- Mg₂MnBr₆ (P3̄1m): SCAN+rVV10 ΔE_f -1.71 eV atom⁻¹